* rhombohedral CdPSeTl in R3m, #160: GAM volume of the unit cell (hexagonal axes, 12 atoms) 362.5 Å³
* orthorhombic CuGaZr in Pnma, #62: r2SCAN+rVV10 unit cell volume 194.3 Å³, number of atoms in the cell 12
* trigonal SnTe in P3m1, #156: rVV10 unit cell volume (Z = 1) 73.53 Å³
* monoclinic AlBGaSb3 in Cm, #8: PET-OMAD-S (machine-learned potential) conventional cell volume 296.1 Å³, number of formula units Z 2